DFT results

Sn6Mg5Ca in Immm was studied in r2SCAN, where its DOS at EF equals 0.39 per eV per atom.

Within r2SCAN, Sn2Zn4Ca3 in C2/m is found to have a DOS at EF of 0.30 per eV per atom.

Within r2SCAN, Ag3Ga4 in C2/m is found to have a DOS at EF of 0.29 per eV per atom.

Pd2SrSiAs in I4mm was studied in r2SCAN, where its DOS at EF equals 0.42 per eV per atom.

Within r2SCAN, TaHf2Ge6 in C222 is found to have a DOS at EF of 0.26 per eV per atom.

Within r2SCAN, Sr2Mg4Au3Zn in P-4m2 is found to have a DOS at EF of 0.49 per eV per atom.

Within r2SCAN, Nb8Ir in I4/mmm is found to have a DOS at EF of 0.78 per eV per atom.

Within r2SCAN, Ce2HfVN5 in Cmc21 is found to have a DOS at EF of 0.49 per eV per atom.